compound, space group, system, theory, total magnetic moment per atom [μB per atom]
CsTcHBr6, P-1, -, r2SCAN+rVV10, 0.0
SrCuTeO6, P-31m, -, rSCAN, 0.1
La2ZnIrO6, R-3, -, r2SCAN meta-GGA, 0.1
Mn5Co2Al, P4/nmm, -, r2SCAN meta-GGA, 0.5
MnTi3O8, P63mc, -, r2SCAN+U, 0.2
silicon telluride, P-31m, -, r2SCAN+D4, 0.0
Mn2CuGa, P4/mmm, -, r2SCAN meta-GGA, 1.9
NH4NiMoSe4, P1, -, r2SCAN+rVV10, 0.0
CaIr2O6, P-31m, keeping the BaIr2O6 lattice, MS-B86bl, 0.2
LiFePt6, Fm-3m, -, r2SCAN meta-GGA, 0.5
huntite-type gadolinium gallium borate, -, -, r2SCAN meta-GGA, 0.3
Zn4TeSe2S, I-42m, -, HSE06 hybrid DFT, 0.0